Computed values

HSE predicts that a bismuth–germanium defect pair (BiSi–GeSi) in diamond cubic silicon has a pairing energy for (Bi_Si-Ge_Si) (q = +1) formed from Bi_Si (q = +1) + Ge_Si (q = 0) (positive means attraction) of 0.03 eV.
PBE0 predicts that a sulfur–silicon defect pair (SO–SiHf) in monoclinic hafnia (P2_1/c) (remark: a level of S_O–Si_Hf may be missing) has a pairing energy for (S_O-Si_Hf) (q = 0) formed from S_O (q = 0) + Si_Hf (q = 0) (positive means attraction) of 2.06 eV.
HSE predicts that a phosphorus–fluorine defect pair (P_N–F_i) in alpha-gallium(III) nitride (remark: F_i can rearrange into a lower defect) has a pairing energy for (P_N-F_i) (q = +3) formed from P_N (q = +1) + F_i (q = +1) + h⁺ (positive means attraction) of 3.28 eV, a pairing energy for (P_N-F_i) (q = +1) formed from P_N (q = 0) + F_i (q = +1) (positive means attraction) of 1.54 eV and a pairing energy for (P_N-F_i) (q = -1) formed from P_N (q = 0) + F_i (q = -1) (positive means attraction) of 0.00 eV.
PBE0 predicts that a hydrogen–hydrogen defect pair (H_i–H_i) in h-boron nitride (P6_3/mmc) (remark: H_i–H_i(+2) is lower with its parts further apart) has a pairing energy for (H_i-H_i) (q = +2) formed from H_i (q = +1) + H_i (q = +1) (positive means attraction) of -1.04 eV.